crystal	space group	method	result
Y2SeS	R-3m	r2SCAN meta-GGA	electrons per atom (filled shells, Y 4d) 2.2; electrons per atom (filled shells, Se 4p) 4.7; band centre from the Fermi level (filled shells, Se 4p) -4.91 eV; electrons per atom (filled shells, S 3p) 4.6; band centre from the Fermi level (filled shells, S 3p) -5.79 eV
ordered RbHg0.5Cd0.5F3	Fm-3m, no. 225	r2SCAN meta-GGA	electrons per atom (filled shells, F 2p) 5.8; band centre from the valence band top (filled shells, F 2p) -2.56 eV
Nd8CoGa3	P63mc, no. 186	r2SCAN meta-GGA	electrons per atom (filled shells, Nd 5d) 2.2; band centre from the Fermi level (filled shells, Nd 5d) -1.54 eV; electrons per atom (filled shells, Co 3d) 7.8; band centre from the Fermi level (filled shells, Co 3d) -1.92 eV; electrons per atom (filled shells, Ga 4s) 1.2; band centre from the Fermi level (filled shells, Ga 4s) -6.10 eV
Hf4Co3Ni	R-3m	r2SCAN meta-GGA	electrons per atom (filled shells, Hf 5d) 3.2; band centre from the Fermi level (filled shells, Hf 5d) -2.55 eV; electrons per atom (filled shells, Co 3d) 7.8; band centre from the Fermi level (filled shells, Co 3d) -2.44 eV; electrons per atom (filled shells, Ni 3d) 8.8; band centre from the Fermi level (filled shells, Ni 3d) -2.39 eV